[HSE06] KMgH3 (R-3): conventional cell volume (hexagonal axes, 30 atoms) = 444.6 Å³
[GFN1-xTB (tight binding)] Ge3C (#115): conventional cell volume = 73.11 Å³, number of atoms in the cell = 4
[r2SCAN] YLiTe2 (#156): conventional cell volume = 126.0 Å³, number of atoms in the cell = 4
[r2SCAN+rVV10] Ba2TaS4 (I4/mmm): conventional cell volume = 359.8 Å³, number of formula units Z = 2